Simulation summary

Tl₂ZnSe₄ (P-42m) was studied in TASK, where its calculated minimum vertical band gap equals 0.787 eV.

Within HSE06, the point defect Sb<sub>In</sub> in amorphous In–Ga–Zn–O (14.3 at.% In, 14.3 at.% Ga, 14.3 at.% Zn and 57.1 at.% O) (averaged over sites) (remark: this method missed its lab check; a learned potential made the glass; often inside a band) is found to have a vertical transition level (+1 → 0) relative to the valence band maximum of 2.94 eV and an E_CBM − ε_vert(+1→0) of -0.25 eV.

Within WC, Na3TeF (Pm-3m) is found to have a volume of 20.7 Å³ per atom.

C on Ta's site in amorphous Ta2O5 (mean over sites) was studied in r2SCAN (remark: the same calculation in HSE06 failed its lab check; a learned potential made the glass), where its (0/-1) thermodynamic transition level above the valence band edge equals 0.46 eV, its (-1/-2) thermodynamic transition level above the valence band edge equals 3.92 eV, its (-2/-3) thermodynamic transition level above the valence band edge equals 3.49 eV and its (-1/-3) thermodynamic transition level above the valence band edge equals 3.71 eV.

Within HSE06, the (11-20) surface of Mg2Cd3S4Te (R3m) (4.2 Å film) is found to have an average nearest-neighbour interatomic distance of 2.447 Å, an extent of the slab's atomic coordinates along the surface normal of 2.781 Å and a smallest interatomic separation of 2.354 Å.

Within r2SCAN+rVV10, SrYAgTe2S (Cmcm) (at 300 K) is found to have a 50% quantile of the κL-weighted phonon frequency distribution for a 100 nm grain size of 44 1/cm and a 90% quantile of the κL-weighted phonon frequency distribution for a 100 nm grain size of 120 1/cm.

Within r2SCAN+rVV10, LaCN₂I (P2₁/m) is found to have a volume of 18.4 Å³ per atom.

Fe9O10 (P-1) was studied in PBEsol (remark: not the ground state), where its electronic density of states near the Fermi level (within about 0.4 eV) equals 0.715 states/eV per atom, its DOS spin polarization near EF equals -54.09 % and its max. atomic spin moment ms equals 3.619 μB.

Hf₄Sc₃ (P6₃/m) was studied in r2SCAN, where its lightness in the CIE L*a*b* color space equals 78, its a* equals -1, its b* coordinate in CIELAB colour space equals -2 and its C* value in CIELAB color space equals 2.

Within r2SCAN with HSE06 band edges, the point defect F_O in Mg₂B₂O₅ (P-1) (2i site at (0.27, 0.72, 0.51), under the growth conditions most favorable for the defect) is found to have a midgap formation energy of 1.03 eV.

NiY₂BaO₅ (Immm) was studied in r2SCAN+U, where its mh* along a equals 0.70 m₀, its m*h,∥c equals 3.0 m₀ and its mh* along b equals 8.5 m₀.

C5H6N2O4 (P-1) was studied in r2SCAN+rVV10, where its elastic modulus c11 equals 21.4 GPa, its elastic modulus c12 equals 12.7 GPa, its elastic modulus c13 equals 8.6 GPa, its elastic modulus c22 equals 50.9 GPa, its elastic modulus c23 equals 12.3 GPa and its elastic modulus c33 equals 42.4 GPa.

Ba₂ZnAs₂(110) covered by AgAlO₂(10-10) was studied in r2SCAN+rVV10, where its work of separation W_sep equals 0.72 J m⁻², its smallest cross-interface atomic separation equals 2.50 Å and its potential step due to the interface dipole equals 1.35 eV.

Within r2SCAN, MnCu₂GeS₄ (I-42m) (T/K = 300) is found to have a lattice thermal conductivity of 6.7 W m⁻¹ K⁻¹, an isotope-pure lattice thermal conductivity (LTC) of 6.8 W m⁻¹ K⁻¹, a lattice thermal conductivity at a grain size of 100 nm of 3.1 W m⁻¹ K⁻¹, a lattice heat diffusivity of 3.4 mm²/s, a volumetric specific heat at constant volume of 1.97 MJ/(m³ K) and a heat-capacity-weighted anharmonic phonon linewidth as a percentage of frequency of 2.6.

Ti₂AsTe₂ in bilayer form was studied in r2SCAN+rVV10 (remark: this method failed a lab check: work of separation), where its ideal work of separation equals 0.367 J m⁻².

Within r2SCAN, Ga₂CuY₂ (C2/m) is found to have a number of electrons in occupied 4p states per Ga atom of 2.6 and a Ga 4p-band center vs. EF (occupied states) of -1.96 eV.